{"compound": "RbSbF6", "space_group": "R-3", "method": "SevenNet-l3i5+D3(BJ) (machine-learned potential)", "cell volume (hexagonal axes) [Å³]": 397.1, "number of formula units Z": 3}
{"compound": "YGaN2", "space_group": "I-42d", "method": "MACE-MPA-0 (machine-learned potential)", "unit cell volume (16 atoms) [Å³]": 221.7}
{"compound": "ZrTiCu2", "space_group": "P4mm", "method": "DFT-r2SCAN", "volume of the conventional unit cell (4 atoms) [Å³]": 62.84}
{"compound": "CsKPbO3", "space_group": "C2/c", "method": "DFT-r2SCAN", "unit cell volume [Å³]": 497.3, "number of formula units Z": 4}
{"compound": "RbMn3O6", "space_group": "Cmcm", "method": "r2SCAN+rVV10", "unit cell volume (40 atoms) [Å³]": 574.0}
{"compound": "Mg3WO6", "space_group": "P21/c", "method": "DFT-HSE06", "unit-cell volume (20 atoms) [Å³]": 203.8}
{"compound": "HoPtBi", "space_group": "F-43m", "method": "DFT-PBEsol", "volume of the conventional unit cell [Å³]": 294.8, "number of atoms in the cell": 12}
{"compound": "sodium ferrite (NaFeO2)", "space_group": "Pna21", "method": "PBE0", "cell volume V [Å³]": 217.9, "number of formula units Z": 4, "volume per atom [Å³]": 13.62}
{"compound": "Ni2O3(ClO4)", "space_group": "P-3", "method": "DFT-r2SCAN", "cell volume V [Å³]": 274.0, "number of formula units Z": 2}
{"compound": "Ag2Cu2Sn", "space_group": "I4mm", "method": "r2SCAN-L", "unit cell volume (Z = 2) [Å³]": 168.8}
{"compound": "YLuSbTe", "space_group": "C2/m", "method": "GAM", "unit cell volume [Å³]": 479.8, "number of formula units Z": 4, "volume per atom [Å³]": 29.99}
{"compound": "BaSn5", "space_group": "P6/mmm", "method": "DFT (LDA)", "unit cell volume [Å³]": 168.4, "number of formula units Z": 1}
{"compound": "Pb2ZrSnO6", "space_group": "R3m", "method": "MACE-MPA-0 (machine-learned potential)", "conventional cell volume (hexagonal axes) [Å³]": 444.1, "number of formula units Z": 3, "volume per atom [Å³]": 14.80}
{"compound": "NiAs-type cobalt arsenide", "method": "DFT-r2SCAN", "unit cell volume [Å³]": 54.16, "number of atoms in the cell": 4}
{"compound": "PbCdSeTe", "space_group": "R3m", "method": "RPBE", "unit cell volume (hexagonal axes) [Å³]": 370.0, "number of formula units Z": 3}
{"compound": "InAlTe3", "space_group": "Cm", "method": "DFT-r2SCAN", "volume of the unit cell (Z = 4) [Å³]": 799.0}